With r2SCAN, harmonic, we obtain for B2 ScCo a maximum phonon frequency (r2SCAN) of 314 cm^-1, an ω_min at cell-doubling q-points (r2SCAN, negative if imaginary) of 143 cm^-1, a high-to-low edge ratio of the lowest-lying vibrational band gap at the r2SCAN level (1 if no gap opens) of 1 and a volumetric lattice heat capacity CV/V at 298 K from r2SCAN harmonic phonons of 2.485 MJ/(m³·K).